| compound | symmetry | theory | electronic permittivity | refractive index | birefringence | reflectance below the gap | electronic polarisability [Å³ per formula unit] |
|---|---|---|---|---|---|---|---|
| orthorhombic VCaSb2O8 | Cmmm | DFT-HSE06 | 4.40 | 2.10 | 0.206 | 0.126 | 18.0 |